(100)-oriented Ir₃Sn₇ surface (space group No. 229), outermost layer IrSn₄, subsurface Ir₄Sn₄ | r2SCAN | work function Φ: 4.41 eV
SrNi6Ga4 (space group P-6m2) | r2SCAN | R(450 nm): 47 % | R(550 nm): 55 % | R(633 nm): 59 % | R(650 nm): 60 %